DFT results

Formula, Space group, Case, Theory, Remark, Result, experiment
Ba5V3O12Cl, P63/m, -, HSE, -, theoretical Eg^dir 5.66 eV; theoretical Eg (with SOC) 5.62 eV, -
Mg2Ag8Sn, #12, -, r²SCAN, -, R(450 nm) 70 %; R(550 nm) 71 %; R(633 nm) 80 %; R(650 nm) 81 %, -
ordered LiIn0.5Al0.5Te2, #82, -, r2SCAN+rVV10, -, modulus of elasticity in shear 12.8 GPa; Young's modulus E 33.6 GPa; lateral contraction ratio ν 0.31; calculated density 4.44 g/cc; bulk modulus −V(∂P/∂V) 29.6 GPa; elastic anisotropy (universal index) 0.91, -
SrNi2GeAs, #107, -, r²SCAN, -, closest Ni–Ge contact distance 2.35 Å; closest Ni–As contact distance 2.36 Å; closest Sr–As contact distance 3.26 Å, -
CrZnAl2, I-4m2, -, r²SCAN, -, partial DOS of Cr 3d states at EF per eV and Cr atom 0.78; partial DOS of Zn 3d states at EF per eV and Zn atom 0.018; partial DOS of Al 3p states at EF per eV and Al atom 0.26, -
Rb2Cu2TiS4, P42/mcm, -, r²SCAN, -, Bader volume averaged over Rb sites 26.4 Å3; Bader volume averaged over Cu sites 14.2 Å3; Bader volume averaged over Ti sites 9.6 Å3; Bader volume averaged over S sites 29.2 Å3, -
MgNaAgSnS4, #82, uniaxial [001] strain of +1.6%, GGA-PBEsol, -, total (electronic + ionic) dielectric constant 8.0, -
V3Co4Ga, #69, -, GGA-PBEsol, doubtful: it relaxed to a cell whose proportions differ from the given one's by over 8%, magnetic moment per atom 0.72 Bohr magnetons per atom, -
MoOCl2, C2/m, -, PBE0, -, formation energy from the elements -1.35 eV atom⁻¹, "formation enthalpy -126 kcal/mol, or -1.37 eV/atom (298 K)"
Li4BaAs2, #166, -, r2SCAN+rVV10, -, bulk modulus B 38 GPa, -
manganese aluminum (101) surface, #123, d_slab = 8.5 Å, HISS, -, magnetic moment per atom 1.87 Bohr magnetons per atom, -
calcite-type nickel carbonate, -, -, GGA-PBEsol, in its own antiferromagnetic order, magnetic moment per atom 0.00 Bohr magnetons per atom, -